First-principles data

Calculations on rhombohedral Ga2NbS2 (R3m) with LDA yield a cell volume (hexagonal axes) of 276.1 Å³ and a number of formula units Z of 3.
With r²SCAN, we obtain for cubic GaIrRuV (F-43m) a cell volume (16 atoms) of 218.2 Å³.
With r²SCAN, we obtain for FeB-type LaSi (Pnma) a cell volume (8 atoms) of 207.0 Å³ and a volume per atom of 25.87 Å³.
With GGA-PBE, we obtain for monoclinic BIn3N4 (Cm) a cell volume (16 atoms) of 216.9 Å³.
Calculations on orthorhombic Au3Y (Cmcm) with r²SCAN yield a cell volume (16 atoms) of 331.2 Å³.
With SevenNet-0 (machine-learned potential), we obtain for orthorhombic O2Sn (C2221) a cell volume (24 atoms) of 569.1 Å³.
Calculations on cubic AlAu2Y (Fm-3m) with PET-MAD-S 1.6 (machine-learned potential) yield a cell volume (Z = 4) of 315.1 Å³ and a volume per atom of 19.70 Å³.
Calculations on tetragonal Al2Co3Si (P4/mmm) with MACE-MPA-0 (machine-learned potential) yield a cell volume of 67.07 Å³ and a number of formula units Z of 1.
Calculations on orthorhombic Lu3N9OSi5 (Pbcm) with HSE06 yield a cell volume (Z = 4) of 834.0 Å³.
With GGA-PBEsol, we obtain for trigonal Al10NbW (P312) a cell volume of 187.2 Å³, a number of atoms in the cell of 12 and a volume per atom of 15.60 Å³.
Calculations on cubic Cs2I6Te (Fm-3m) with LDA yield a cell volume (36 atoms) of 1495 Å³.
Calculations on trigonal Ge2S3Se (P3m1) with rev-vdW-DF2 yield a cell volume of 123.4 Å³, a number of formula units Z of 1 and a volume per atom of 20.57 Å³.
Calculations on V12Ga2SiGe (Fm-3) with vdW-DF2 yield a cell volume (64 atoms) of 907.1 Å³.
With rev-vdW-DF2, we obtain for Ti2Sn2S5Se3 (Pm) a cell volume of 267.9 Å³ and a number of formula units Z of 1.
Calculations on tetragonal As2Be3Mn4Te4 (P-4m2) with r²SCAN+rVV10 yield a cell volume (Z = 1) of 288.9 Å³.
Calculations on trigonal H2InN (P3m1) with LDA yield a cell volume (Z = 1) of 48.36 Å³.
Calculations on orthorhombic MoS4Zr (Cmmm) with PET-OMAD-S (machine-learned potential) yield a cell volume (Z = 2) of 242.2 Å³.
Calculations on monoclinic Cu2GeHgSSe3 (Cm) with r²SCAN yield a cell volume of 357.4 Å³ and a number of atoms in the cell of 16.
With r²SCAN, we obtain for orthorhombic CrSiTa (Pnma) a cell volume of 172.8 Å³, a number of formula units Z of 4 and a volume per atom of 14.40 Å³.
With GGA-PBEsol, we obtain for orthorhombic ordered Ga0.75Al0.25Sb0.25As0.75 (Pmm2) a cell volume (8 atoms) of 193.2 Å³.
With r²SCAN, we obtain for MoNi4Pt4 (I4/mmm) a cell volume of 241.0 Å³ and a number of formula units Z of 2.
With rev-vdW-DF2, we obtain for monoclinic MoSe3TeTi (P21/m) a cell volume (Z = 2) of 265.0 Å³ and a volume per atom of 22.08 Å³.
With GGA-PBEsol, we obtain for monoclinic In3PS3 (Cm) a cell volume (14 atoms) of 367.8 Å³.
With PET-OMAD-S+D3(BJ) (machine-learned potential), we obtain for monoclinic ordered Ge0.5Sn2.5N4 (Pm) a cell volume of 211.8 Å³, a number of atoms in the cell of 14 and a volume per atom of 15.13 Å³.